Calculated properties

When AuSbSe [C2/c] is calculated with r2SCAN+rVV10, the effective mass of electrons is 0.23 m0. We ran DFT-r2SCAN on AgIn2Y2 [Amm2] (remark: metallic, and in good metals electrons carry most of the heat) and found that its Pugh's ratio B/G is 1.96, its longitudinal wave velocity is 4.01 km/s, its transverse speed of sound is 2.21 km/s, its mean sound velocity vm is 2.46 km/s, its Debye temperature is 252 K and its κL,min is 0.55 W/mK. When Ba2P2Pd [C2/m] is calculated with r2SCAN+rVV10 (remark: metallic, and in good metals electrons carry most of the heat), the Pugh's ratio B/G is 1.97, the longitudinal wave velocity is 4.19 km/s, the transverse speed of sound is 2.31 km/s, the mean sound velocity vm is 2.57 km/s, the Debye temperature is 257 K and the κL,min is 0.55 W/mK. When AlIn4P2Sb3 [C2] (strained +3.6% in shear between [001] and [010]) is calculated with DFT-r2SCAN, the average nearest-neighbor distance is 2.566 angstrom, the shortest In–neighbor distance in the first coordination shell is 2.568 angstrom and the maximum distance from In to its first-shell neighbors is 2.833 angstrom. We ran DFT-r2SCAN on Al3InP4 [Pmm2] and found that its mean electronic dielectric constant ε∞ is 7.828 and its directionally averaged long-wavelength refractive index is 2.798. When the Ga2Ir3Y (10-10) surface [P6/mmm] (half a layer of Ir termination above Ga) is calculated with DFT-r2SCAN, the average surface stress (fxx + fyy)/2 (positive in tension) is 1.9 N/m. We ran DFT-HSE06 on Sc2SnS4 [C2/m] and found that its calculated band gap is 0.9 eV. We ran DFT-r2SCAN on Ag2Ga2Mg4Zn [P-1] and found that its C24 is 3.0 GPa, its C25 is -4.3 GPa, its C26 is -2.5 GPa, its C34 is 13.7 GPa, its C35 is 2.9 GPa and its C36 is -0.9 GPa.